First-principles data

* TlPtF6 in C2/m: r2SCAN+rVV10 unit-cell volume 211.5 Å³, number of atoms in the cell 16
* PdBaS3 in P6_3/mmc: N12 unit cell volume 223.3 Å³, number of atoms in the cell 10, volume per atom 22.33 Å³
* WTaN in P4/nmm: OFR2 conventional cell volume (6 atoms) 74.21 Å³
* Nb3WC3 in R3m: hybrid DFT (HSE06) unit-cell volume (hexagonal axes, Z = 3) 250.3 Å³, volume per atom 11.92 Å³
* Na2MnN2 in I-4: r2SCAN+rVV10 cell volume 257.0 Å³, number of atoms in the cell 20
* In2YLaO6 in P4/mmm: SevenNet-0 (machine-learned potential) cell volume 143.2 Å³, number of formula units Z 1, volume per atom 14.32 Å³
* SnB2ZrO6 in R-3: MACE-MPA-0 (machine-learned potential) unit-cell volume (hexagonal axes) 378.4 Å³, number of atoms in the cell 30, volume per atom 12.61 Å³
* Ga2IrRuLa in I-4m2: hybrid DFT (HSE06) unit cell volume (Z = 2) 188.2 Å³, volume per atom 18.82 Å³
* NaCl-type BiSc: DFT (LDA) unit cell volume 202.6 Å³, number of formula units Z 4
* PbMo3Nb3Ge in R3: hybrid DFT (HSE06) volume of the conventional unit cell (hexagonal axes) 402.1 Å³, number of formula units Z 3, volume per atom 16.75 Å³
* GaAuTe2 in P1: HSE06+D3(BJ) unit cell volume (Z = 1) 102.1 Å³
* Ta2ZnN4 in Fd-3m: DFT (PBEsol) unit cell volume 658.6 Å³, number of atoms in the cell 56
* CuAgIn2Cl8 in P-4: SevenNet-l3i5 (machine-learned potential) (remark: doubtful: it relaxed to a cell whose proportions differ from the given one's by over 8%) unit cell volume 389.2 Å³, number of atoms in the cell 12
* LaVON2 in P1: DFT (r2SCAN) unit cell volume 241.2 Å³, number of atoms in the cell 20, volume per atom 12.06 Å³
* TiZrC in R3m: DFT (PBEsol) cell volume V (hexagonal axes) 132.6 Å³, number of atoms in the cell 9
* Pb4BaTeS4 in Imm2: DFT (PBEsol) unit-cell volume 568.4 Å³, number of atoms in the cell 20, volume per atom 28.42 Å³